First-principles data

| Compound | Space group | Method | Result |
|---|---|---|---|
| BaLa₃Ga₅Al | Amm2 | r2SCAN | volume 27.5 Å³/atom |
| L21 TiCu₂Al | - | PBEsol | elastic constant C44 109.4 GPa; Poisson's ratio (Hill average) 0.311; longitudinal speed of sound in a polycrystal 6.077 km/s; transverse speed of sound in a polycrystal 3.184 km/s; elastic Debye temperature 448.2 K |